CoNi3Pt12 in P4/mmm was studied in r2SCAN, where its electronic density of states N(E_F) with SO coupling equals 1.24 per eV per atom and its SOC-corrected cohesive energy equals 5.09 eV/atom.
Within r2SCAN, Mn2Au5(100) in C2/m (outermost layer Au, subsurface Au and Mn) is found to have a surface energy of 1.27 J/m^2.
Within r2SCAN+rVV10, Na4CP2O7·2H2O in P-4 is found to have a m_e* (DOS) of 18 m_0, an effective density of states at the conduction band edge at room temperature of 1.9e+21 per cm³, an energy separation to the next conduction band of 0.00 eV, a m_h* of 13 m_0, a m_h* (DOS) of 17 m_0 and an effective valence band density of states (300 K) of 1.8e+21 per cm³.
Within r2SCAN, ordered GaP0.5As0.5 in P3m1 (+1.12% shear deformation between [11-20] and [1-100]) is found to have an energy relative to the unstrained structure of 0.446 meV atom⁻¹ and a tangential stress of 0.594 GPa.